DFT results

HSE06+D3 run on stannite copper zinc silicon selenide finished: calculated least direct gap = 1.76 eV, density = 5.43 g/cm³, energy above competing phases = 7 meV/atom [experiment: Cu2ZnSiSe4 (orthorhombic wurtz-stannite, Pmn21): density 5.25 g/cm³ (calculated from X-ray cell); Cu2ZnSiSe4 (wurtz-stannite, Pmn21): smallest direct gap 2.35 eV (300 K)]
HSE06 run on ThBa2O4 (space group I4/mmm) finished: calculated least direct gap = 4.47 eV, density = 6.73 g/cm³, energy above competing phases = 79 meV/atom
HSE06 run on TiHf2HgS6 (space group R-3) finished: calculated least direct gap = 1.30 eV
HSE06 run on AgSbP2S6 (space group P-31c) finished: calculated least direct gap = 2.42 eV
HSE06 run on GaCl3 (gallium chloride) (space group R-3c) finished: calculated least direct gap = 2.89 eV
HSE06 run on VLa2LiO6 (space group P21/c) finished: calculated least direct gap = 3.29 eV
HSE06 run on LaPbKCl6 (space group P-6) finished: calculated least direct gap = 5.24 eV
r²SCAN run on LiRbS (space group P213) finished: calculated least direct gap = 3.51 eV
HSE06 run on CeBr2Cl2 (space group P2/c) finished: calculated least direct gap = 2.20 eV
HSE06 run on ZnCaK4O4 (space group I222) finished: calculated least direct gap = 3.77 eV
HSE06 run on MgInAlTe4 (space group I-4) finished: calculated least direct gap = 2.37 eV
HSE06 run on Lu2PbF8 (space group Cm) finished: calculated least direct gap = 7.37 eV, calculated band gap with spin-orbit coupling = 6.61 eV, density = 7.95 g/cm³, energy above competing phases = 5 meV/atom
HSE06 run on P4O6 (space group P21/m) finished: calculated least direct gap = 4.88 eV
r²SCAN run on BeFeSi (space group I4mm) finished: calculated least direct gap = 1.10 eV
HSE06 run on Be3RaO4 (space group P-62c) finished: calculated least direct gap = 5.59 eV
HSE06 run on Li3YI6 (lithium yttrium iodide) (space group C2) finished: calculated least direct gap = 4.11 eV